DFT results

| Compound | Space group | Theory | Remark | Result |
|---|---|---|---|---|
| Ca<sub>6</sub>Cu<sub>3</sub>N<sub>5</sub> | P4<sub>2</sub>mc, #105 | r2SCAN | - | upper-bound estimate of the polarization reversal barrier E<sub>b</sub> 279 meV per atom; upper bound on the polar well depth 264 meV per atom; total-energy difference E(nonpolar reference) − E(polar) 264 meV per atom |
| MgTiIrAl | F-43m, #216 | r2SCAN | - | wavenumber of the highest-lying longitudinal polar phonon 373 cm⁻¹ |
| Sr<sub>2</sub>Pt<sub>2</sub>Ga | Immm, #71 | r2SCAN | - | absorptive part of the interband relative permittivity at 0.5 eV 64; absorptive part of the interband relative permittivity at 0.75 eV 40; absorptive part of the interband relative permittivity at 1 eV 23; absorptive part of the interband relative permittivity at 1.25 eV 17; absorptive part of the interband relative permittivity at 1.5 eV 14; absorptive part of the interband relative permittivity at 2 eV 8.6 |
| Y<sub>2</sub>O<sub>2</sub>Se | P-3m1, #164 | Boltzmann equation in r2SCAN | - | r2SCAN BTE coherent share of κ<sub>lat</sub> at room temperature 0.81 %; lattice thermal conductivity anisotropy κ<sub>max</sub>/κ<sub>min</sub> at room temperature (r2SCAN) 1.16; smallest principal value of the lattice thermal conductivity tensor at room temperature calculated with the r²SCAN functional 13.6 W/m·K; mean relative phonon linewidth at room temperature (r2SCAN) 1.1 %; mean κ<sub>lat</sub> at room temperature obtained by solving the phonon Boltzmann equation with r2SCAN force constants 15.03 W/m·K |
| MoAuAl<sub>2</sub> | P4/mmm, #123 | r2SCAN | - | electric field gradient V<sub>zz</sub> at Mo -2.40 ×10²¹ V/m²; EFG asymmetry parameter η at the Mo site 0.00; modulus of the molybdenum nuclear quadrupole coupling e²Qq/h 1.28 MHz; maximum molybdenum nuclear quadrupole resonance (NQR) frequency 0.383 MHz; electric field gradient V<sub>zz</sub> at Al 2.64 ×10²¹ V/m²; EFG asymmetry parameter η at the Al site 0.40 |
| NaBiS<sub>2</sub> | Fdd2, #43 | r2SCAN | - | elastic shear modulus 24 GPa; elastic modulus (E) 56 GPa |
| SnTaF<sub>7</sub> | P2<sub>1</sub>/m, #11 | r2SCAN | has imaginary modes | high-frequency dielectric constant 2.91; refraction index 1.71; birefringence Δn 0.023; reflectivity below the band gap 0.068; electronic contribution to the polarizability 11.5 Å³ per formula unit; wavenumber of the highest-lying longitudinal polar phonon 685 cm⁻¹ |
| CaYS2 | R-3m | r2SCAN | - | dimensionless electron–phonon coupling (EPC) strength λ 0.34; partial λ of the lowest three phonon branches relative to λ<sub>tot</sub> 47 %; SC transition temperature (Tc) 0.00 K; T<sub>c</sub> (anisotropic) 0.00 K; phonon-enhanced Sommerfeld coefficient 4.2 mJ/(K² mol of formula units); DOS at E<sub>F</sub> summed over both spin channels 0.33 per eV per atom |